{"formula": "As₂GaPd₈", "sg": "Immm, orthorhombic", "xc": "r²SCAN", "conventional cell volume (22 atoms) [Å³]": 336.6}
{"formula": "ordered Mg₀.₂₅Hg₀.₇₅S", "sg": "P4̄3m, cubic", "xc": "HSE", "volume of the unit cell (8 atoms) [Å³]": 200.7}